DFT results

| Formula | Symmetry | Case | Theory | Remark | Result |
|---|---|---|---|---|---|
| YPt₂Si₂ | P4/nmm, No. 129 | - | DFT (r2SCAN) | - | formation energy -1.17 eV/atom |
| C₃H₉Li₂NO₇S | P-1, No. 2 | - | hybrid DFT (HSE06) | - | calculated E_gap 7.20 eV |
| akimotoite (MgSiO3) | R-3 | Al on Si's site | r²SCAN with HSE06 band edges | further charges may be stable | zero-phonon line for electron capture in charge state 0 6.30 eV; E_rel (e⁻ capture at q = 0) 1.54 eV; average phonon energy for electron capture in charge state 0 74 meV; Huang–Rhys factor (lower bound) for electron capture in the 0 charge state 20.8; classical ΔEb for nonradiative electron capture at charge 0 3.68 eV; peak emission energy Eem for electron capture at charge 0 (if radiative) 4.76 eV |
| HfSiS | P4/nmm, No. 129 | - | DFT (r2SCAN) | - | modulus of rigidity (G) 99.0 GPa; modulus of elasticity 240 GPa; Poisson coefficient 0.21; crystal density 7.94 g/cm^3; hydrostatic bulk modulus 139 GPa; elastic anisotropy index Aᵁ 0.21 |
| amorphous Lu₂O₃-doped ZrO₂ (9.3 mol% Lu₂O₃) | - | - | DFT (r2SCAN) | a learned potential made the glass | total dielectric constant (electronic + ionic) 22.355 |
| CaLu2O4 | Fd-3m | - | MN15 | - | calculated E_gap 6.38 eV |
| C₁₈H₁₆Cl₂ | P-1, No. 2 | - | r²SCAN+rVV10 | - | electron effective mass m* 4.20 mₑ |
| ScGaSn | Cmcm, No. 63 | - | DFT (r2SCAN) | - | mean Bader atomic volume of scandium 12.3 Å³; mean Bader atomic volume of gallium 21.7 Å³; mean Bader atomic volume of tin 28.8 Å³ |